{"formula": "TiV4S8", "sg": "P63/mmc", "xc": "r2SCAN meta-GGA", "computed band-gap energy [eV]": 0.00}